{"compound": "Ca3AlP3", "space_group": "Cmce", "system": "for T = 300 K", "method": "r²SCAN", "ω at 50% κph accumulation [1/cm]": 53, "ω at 90% κph accumulation [1/cm]": 149}
{"compound": "GaAlSb2", "space_group": "R3m", "system": "for T = 300 K", "method": "r2SCAN+rVV10", "ω at 50% κph accumulation [1/cm]": 38, "ω at 90% κph accumulation [1/cm]": 84}
{"compound": "X2-Y2SiO5", "system": "for T = 300 K", "method": "r²SCAN", "ω at 50% κph accumulation [1/cm]": 58, "ω at 90% κph accumulation [1/cm]": 172}
{"compound": "SrSi6N8", "space_group": "Imm2", "system": "for T = 600 K", "method": "r²SCAN", "ω at 50% κph accumulation [1/cm]": 219, "ω at 90% κph accumulation [1/cm]": 477}
{"compound": "CeH2CP2O6", "space_group": "C2/m", "system": "at 600 K", "method": "r2SCAN+U", "ω at 50% κph accumulation [1/cm]": 54}
{"compound": "langasite-type Sr3Al3TaSi2O14", "system": "for T = 300 K", "method": "r²SCAN", "ω at 50% κph accumulation [1/cm]": 59, "ω at 90% κph accumulation [1/cm]": 298}
{"compound": "LiLa2OsO6", "space_group": "P2_1/c", "system": "for T = 300 K", "method": "r²SCAN", "ω at 50% κph accumulation [1/cm]": 48, "ω at 90% κph accumulation [1/cm]": 122}
{"compound": "CrI3", "space_group": "C2/m", "system": "at 600 K", "method": "r2SCAN+U+rVV10", "ω at 50% κph accumulation [1/cm]": 32, "ω at 90% κph accumulation [1/cm]": 83}